Calculated properties

Q: What does r²SCAN+U give for magnesium monoxide (MgO) (I4_1md)?
A: The net moment is 0.00 μB/formula unit.

Q: What does r²SCAN+rVV10 give for Cu2CdGeTe3S (Cm)?
A: The net moment is 0.00 μB/formula unit.

Task: estimate the r2SCAN result for MnFe3PtNi3 (P4mm) (remark: another spin order may be lower).
Answer: net moment 15.39 μB/formula unit

Task: estimate the r2SCAN result for Co2NiGa2 (I4/mmm).
Answer: net moment 3.18 μB/formula unit

Task: estimate the LDA result for Mo3Co2Ni (P-6m2) (remark: another spin order may be lower).
Answer: net moment 0.63 μB/formula unit

Q: What does r2SCAN give for ScAgC (P4/mmm)?
A: The net moment is 0.00 μB/formula unit.

Task: estimate the r²SCAN+rVV10 result for MgCuAl3 (Pnma).
Answer: net moment 0.00 μB/formula unit

Q: What does PBEsol give for MnFe2Al (Fm-3m) (remark: not the ground state)?
A: The net moment is 2.02 μB/formula unit.

Task: estimate the r2SCAN result for MnFe4Ge6 (C2) (remark: the magnetic order is undecided).
Answer: net moment 3.2 μB/formula unit

Q: What does r²SCAN+rVV10 give for ScSiSe3 (P-31m)?
A: The net moment is 0.00 μB/formula unit.

Q: What does r²SCAN+U give for NiPt3O4 (Fmmm)?
A: The net moment is 0.00 μB/formula unit.

Q: What does vdW-DF give for pyrolusite (manganese(IV) oxide) (remark: not the ground state)?
A: The net moment is 3.0 μB/formula unit.

Q: What does r2SCAN give for Sr3RuO5 (P4/mmm) (remark: the magnetic order is undecided)?
A: The net moment is 0.00 μB/formula unit.

Task: estimate the r2SCAN result for CsErS2 (R-3m) (remark: 4f moments left out).
Answer: net moment 0.00 μB/formula unit

Task: estimate the r²SCAN+U result for GaV2O4 (I4_1/amd).
Answer: net moment 0.00 μB/formula unit

Task: estimate the r²SCAN+U result for Tl2MnCl5 (P4/mmm).
Answer: net moment 0.00 μB/formula unit

Q: What does r2SCAN give for YV6S8 (P2/m)?
A: The net moment is 0.00 μB/formula unit.

Q: What does SCAN+rVV10 give for Li2IrBr6 (P-31m) (remark: another spin order may be lower)?
A: The net moment is 0.92 μB/formula unit.

Task: estimate the r²SCAN+rVV10 result for NaLi3S2 (Pmn2_1).
Answer: net moment 0.00 μB/formula unit

Q: What does LDA give for MnPtNi2 (Pmmm) (remark: another spin order may be lower)?
A: The net moment is 4.67 μB/formula unit.

Task: estimate the r2SCAN result for Ba2Sn3O8 (R-3m).
Answer: net moment 0.00 μB/formula unit

Task: estimate the HSE06 result for LiLuZnWO6 (R3).
Answer: net moment 0.00 μB/formula unit

Q: What does optB88-vdW give for MnNiCo2 (P4mm) (remark: another spin order may be lower)?
A: The net moment is 3.6 μB/formula unit.

Task: estimate the HSE06 result for Zn5BeSe4Br4 (P-42m).
Answer: net moment 0.00 μB/formula unit